DFT results

YFeRuGe2 in I-4m2; r²SCAN; single-crystal elastic constant C11: 200 GPa; single-crystal elastic constant C12: 103 GPa; single-crystal elastic constant C13: 99.3 GPa; single-crystal elastic constant C33: 202 GPa; single-crystal elastic constant C44: 62.2 GPa; single-crystal elastic constant C66: 73.0 GPa
Sc6CoRh2 in Fmmm; r²SCAN; single-crystal elastic constant C11: 136 GPa; single-crystal elastic constant C12: 51.4 GPa; single-crystal elastic constant C13: 79.4 GPa; single-crystal elastic constant C22: 73.2 GPa; single-crystal elastic constant C23: 51.7 GPa; single-crystal elastic constant C33: 134 GPa
Ba4Bi2O9 in P-1; r²SCAN; single-crystal elastic constant C24: -18.5 GPa; single-crystal elastic constant C25: -6.6 GPa; single-crystal elastic constant C26: -6.7 GPa; single-crystal elastic constant C34: -15.2 GPa; single-crystal elastic constant C35: -12.7 GPa; single-crystal elastic constant C36: -0.2 GPa
RuIrPd2 in R3m; r²SCAN; single-crystal elastic constant C11: 427 GPa; single-crystal elastic constant C12: 170 GPa; single-crystal elastic constant C13: 165 GPa; single-crystal elastic constant C33: 417 GPa; single-crystal elastic constant C44: 70.8 GPa; single-crystal elastic constant C14: -16.9 GPa
Pb3SI3Br in P21/m; r2SCAN+rVV10; single-crystal elastic constant C44: 9.0 GPa; single-crystal elastic constant C55: 11.5 GPa; single-crystal elastic constant C66: 15.9 GPa; single-crystal elastic constant C15: 2.1 GPa; single-crystal elastic constant C25: -0.1 GPa; single-crystal elastic constant C35: -0.9 GPa
Mg6Sn2N in Fm-3m; r²SCAN; single-crystal elastic constant C11: 90.0 GPa; single-crystal elastic constant C12: 43.0 GPa; single-crystal elastic constant C44: 41.3 GPa
Ba2Ga3Ge in Pmm2; r²SCAN; single-crystal elastic constant C44: 31.8 GPa; single-crystal elastic constant C55: 42.3 GPa; single-crystal elastic constant C66: 32.1 GPa
LaIrIn4Ga in P4/mmm; r²SCAN; single-crystal elastic constant C11: 149 GPa; single-crystal elastic constant C12: 35.2 GPa; single-crystal elastic constant C13: 49.9 GPa; single-crystal elastic constant C33: 128 GPa; single-crystal elastic constant C44: 44.7 GPa; single-crystal elastic constant C66: 37.0 GPa